CuAlTe2(110) [I-42d] on BiInO3(010) [Pna2_1]
functional: r²SCAN+rVV10
W_sep: 1.28 J/m^2
minimum atom–atom distance between film and substrate: 1.77 Å
dipole potential step across the interface: 0.94 eV

ZnMg4Se5 (P2_1)
functional: HSE06 hybrid DFT
computed VBM–CBM gap: 3.5 eV

Ni2HfSi2 (I4/mmm), +1% uniaxial strain along [001]
functional: r2SCAN meta-GGA
product of resistivity and electron mean free path along the c direction: 7.143 10⁻¹⁶ Ω m²
ΔE vs. the undeformed cell: 0.709 meV/atom
uniaxial stress σ (positive in tension): 1.695 GPa

Sb3GaN4 (P3m1), on the lattice of In3GaN4
functional: r²SCAN+rVV10
density of electronic states g(E) within roughly 0.2 eV on either side of the Fermi level: 0.409 states/eV per atom

NdK2P2S7 (P2_1/c)
functional: r²SCAN+rVV10
remark: 4f levels left out
energy above hull (E_hull): 0.0 meV/atom
density: 2.81 g/cm³

TiAgZn2 (P4/mmm)
functional: r2SCAN meta-GGA
Ti 3d orbital occupancy per atom: 3.2
titanium 3d band centre (filled states only, Fermi level at zero): -1.53 eV
Ag 4d orbital occupancy per atom: 9.9
silver 4d band centre (filled states only, Fermi level at zero): -5.22 eV
Zn 3d orbital occupancy per atom: 10
zinc 3d band centre (filled states only, Fermi level at zero): -7.48 eV

V2Gd5O12 (C2)
functional: r²SCAN+U
vibrational free energy F_vib at T = 50 K: 62 meV/atom
vibrational free energy F_vib at T = 100 K: 60 meV/atom
vibrational free energy F_vib at T = 200 K: 51 meV/atom
vibrational free energy F_vib at T = 298 K: 33 meV/atom
vibrational free energy F_vib at T = 600 K: -57 meV/atom
vibrational free energy F_vib at T = 1000 K: -232 meV/atom

Zr4AlC2 (Cmcm), (130) surface
functional: r2SCAN meta-GGA
vacuum work function: 3.7 eV

YCdRbBrCl5 (P1)
functional: r2SCAN meta-GGA
atomic volume: 34 Å3/atom

In2Au2Mg2Ca (R-3m)
functional: r2SCAN meta-GGA
EFG asymmetry (In): 0.00
magnitude of e²qQ/h at the In site: 451 MHz
highest NQR transition frequency for In: 75.2 MHz

KVNiAs2 (I-4m2)
functional: r2SCAN meta-GGA
minimum nickel–arsenic bond distance d_min: 2.39 Å
minimum vanadium–arsenic bond distance d_min: 2.39 Å
minimum potassium–arsenic bond distance d_min: 3.45 Å

TaCuZnGa (Pmmm)
functional: r2SCAN meta-GGA
intraband plasma frequency: 4.65 eV
rms Fermi velocity ⟨v_F²⟩^(1/2): 6.16 ×10⁵ m/s
ρλ: 15.3 ×10⁻¹⁶ Ω m²
lowest plasma frequency ω_p: 4.08 eV
plasma frequency along the direction where it is highest: 4.99 eV
resistivity–mean free path product along the best axis: 12.8 ×10⁻¹⁶ Ω m²

AsP3 (Cm)
functional: HSE06 with spin–orbit coupling
relaxation-time-normalized electrical conductivity of the undoped crystal along its most conductive axis at 300 K: 0.00012 ×10¹⁸ per Ω m s
relaxation-time-normalized electrical conductivity of the undoped crystal along its most conductive axis at 600 K: 0.073 ×10¹⁸ per Ω m s
relaxation-time-normalized electrical conductivity of the undoped crystal along its most conductive axis at 900 K: 0.77 ×10¹⁸ per Ω m s
second-largest principal value of intrinsic σ/τ at 300 K: 8.8e-05 ×10¹⁸ per Ω m s
second-largest principal value of intrinsic σ/τ at 600 K: 0.054 ×10¹⁸ per Ω m s
second-largest principal value of intrinsic σ/τ at 900 K: 0.58 ×10¹⁸ per Ω m s

In2CaB2O7 (R32), at 2 GPa
functional: HISS
atomic volume: 15 Å3/atom

Pt3S5O (R3)
functional: HSE06+D3(BJ)
computed VBM–CBM gap: 1.5 eV

K(111) [Im-3m] on TlInS2(0001) [P6_3/mmc]
functional: r²SCAN+rVV10
remark: this method failed a lab check: work of separation
W_sep: 0.84 J/m^2

CuBaAs (P-6m2), on the lattice of BaCuP
functional: DFT-LDA
softest optical mode frequency at q = 0 (negative if unstable): 112.7 cm⁻¹

Pd2BaLiGe2 (P-3m1)
functional: r2SCAN meta-GGA
V_zz(Ge): -2.83 ×10²¹ V/m²
EFG asymmetry (Ge): 0.00
magnitude of e²qQ/h at the Ge site: 13.4 MHz
highest NQR transition frequency for Ge: 2.23 MHz

MgLa2S3 (P-3m1)
functional: r2SCAN meta-GGA
reflectance trough wavelength: 500 nm
reflectance at the dip: 10 %

MgSiAs2(101) [I-42d] on ZnGeAs2(101) [I-42d], lattice match 3
functional: r²SCAN+rVV10
W_sep: 1.78 J/m^2
d_min across the interface: 2.37 Å
potential energy step across the interfacial dipole layer: -0.52 eV

Sr2Zn2O2SeS (P3m1), interstitial H, in the growth that favours it most
functional: r²SCAN with HSE06 band edges
formation energy at the VBM for charge state +1: -0.54 eV
formation energy at the VBM for charge state -1: 4.06 eV

Sn2P2S6 (R-3)
functional: r²SCAN with spin–orbit coupling
valence-band spin splitting: 0.00 meV
spin-splitting parameter α of the valence band: 0.00 eV Å
spin splitting Δ_CB: 0.00 meV
spin-splitting coefficient α for conduction electrons: 0.00 eV Å

Al2Ba3Ge3 (Cmcm)
functional: r2SCAN meta-GGA
minimum aluminum–germanium bond distance d_min: 2.59 Å
minimum barium–germanium bond distance d_min: 3.15 Å

Y3LaNa4Te8 (R-3m)
functional: r²SCAN+rVV10
formation enthalpy: -1.6 eV/atom

Ni(001)/4H-type SiC(10−10) stack
functional: r²SCAN+rVV10
metal–substrate distance: 1.54 Å

Ba3Sb4O (P2_1/c)
functional: r²SCAN+rVV10
atomic volume: 34 Å3/atom

SnMgCu2Se4 (Pmn2_1)
functional: r2SCAN meta-GGA
minimum copper–selenium bond distance d_min: 2.41 Å
minimum tin–selenium bond distance d_min: 2.57 Å
minimum magnesium–selenium bond distance d_min: 2.58 Å

ZnBa3O4 (R-3c), at 300 K
functional: r2SCAN meta-GGA
median mean free path of heat-carrying phonons: 13 nm
thermal-conductivity-weighted median phonon group velocity: 2.2 km s⁻¹
median phonon scattering time for heat-carrying modes: 5.7 ps

SnLi2SeS2 (Cmc2_1)
functional: phonons at Γ and the response to a field (r²SCAN+rVV10)
ε_static as supplied to AMSET: 7.5
effective polar-mode energy E_po: 39 meV

CuBiO3 (Pnma), at 300 K
functional: r2SCAN meta-GGA
median mean free path of heat-carrying phonons: 32 nm
thermal-conductivity-weighted median phonon group velocity: 2.0 km s⁻¹
median phonon scattering time for heat-carrying modes: 18 ps

Li3GaB2O6 (P-1)
functional: r2SCAN meta-GGA
elastic stiffness constant C44: 45.3 GPa
elastic stiffness constant C55: 57.5 GPa
elastic stiffness constant C66: 47.4 GPa
elastic stiffness constant C14: -7.7 GPa
elastic stiffness constant C15: 6.2 GPa
elastic stiffness constant C16: 5.9 GPa

Ta2NiSe7 (C2/m)
functional: r²SCAN+rVV10
elastic stiffness constant C11: 38.2 GPa
elastic stiffness constant C12: 13.7 GPa
elastic stiffness constant C13: 22.6 GPa
elastic stiffness constant C22: 155 GPa
elastic stiffness constant C23: 30.8 GPa
elastic stiffness constant C33: 81.4 GPa